First-principles data

- NaCaAu2P2 (P-3m1): PBEsol with the coupling to phonons electronic specific heat coefficient γ 3.01 mJ/(mol K²)